Computed values

[r2SCAN] Ba6IrPt2Au [R3]: bulk elastic modulus = 27 GPa
[r2SCAN] AuZn5 [P-62m]: heat of formation = -0.12 eV per atom
[r2SCAN+rVV10 with HSE06 band edges] CdInPS [R3m], v_In defect, growth conditions most conducive to defect formation (remark: further charges may be stable): formation energy in the +3 charge state with the Fermi level at the valence band maximum = 1.33 eV, formation energy in the +2 charge state with the Fermi level at the valence band maximum = 1.89 eV, formation energy in the +1 charge state with the Fermi level at the valence band maximum = 1.88 eV, formation energy in the 0 charge state with the Fermi level at the valence band maximum = 3.26 eV, formation energy in the -1 charge state with the Fermi level at the valence band maximum = 4.34 eV, formation energy in the -2 charge state with the Fermi level at the valence band maximum = 5.61 eV
[PET-OMat-S (machine-learned potential)] 2H-Si, ε_biax = -1.5% in the (0001) plane: ΔE vs. the undeformed cell = 6.529 meV/atom, avg. in-plane stress (+ = tension) = -3.388 GPa